{"formula": "RaAg2GeS4", "sg": "#23", "xc": "r2SCAN", "E_f [eV atom⁻¹]": -0.91}
{"formula": "BaSrCuO4", "sg": "I4mm", "xc": "r2SCAN", "E_f [eV atom⁻¹]": -1.96}
{"formula": "Cu5AuIn2", "sg": "#139", "xc": "r2SCAN+SOC", "E_f [eV atom⁻¹]": -0.01}
{"formula": "ordered In0.5Al0.5Sb", "sg": "#122", "xc": "HSE06+D3", "E_f [eV atom⁻¹]": -0.15}